{"compound": "SrCuScTe2S", "space_group": "Cmcm", "method": "r2SCAN + SOC", "remark": "The undoped crystal's own electrons and holes change the coefficient by 10 μV/K or more up to 10¹⁸ per cm³ at 600 K and up to 10¹⁹ at 900 K, and the second set's often at heavier doping and lower temperature too. Those values hang on the gap, and on giving electrons and holes the same relaxation time. r2SCAN usually makes a gap too narrow. HSE06 gives these bands a gap of 0.90 eV", "intrinsic Seebeck coefficient at 300 K [uV/K]": 98, "intrinsic Seebeck coefficient at 600 K [uV/K]": 31, "intrinsic Seebeck coefficient at 900 K [uV/K]": 15}